Computed values

Formula & Symmetry & Functional & Result \\
\hline
ZnGa$_6$SiN$_8$ & Pm & WC & cell volume V 180.0 Å³; number of formula units Z 1; volume per atom 11.25 Å³ \\
Cr$_2$As & P4/nmm & DFT (r2SCAN) & cell volume V (Z = 2) 93.48 Å³ \\